First-principles data

According to BEEF-vdW, MoSe3TeZr (P3m1, No. 156) has a bulk modulus of 19 GPa.
At the r2SCAN+rVV10 level, GeS (P6_3mc, No. 186) (at 300 kelvin) shows a cubic forces at classical thermal displacements percent of harmonic of 16, a four phonon percent of heat carrying phonons scattering of 8 and a tunnelling percent of conductivity of 2.